Calculations on hexagonal Y₃Zr₃IrTe₂ in No. 189 with DFT-r2SCAN yield a B0 of 84 GPa.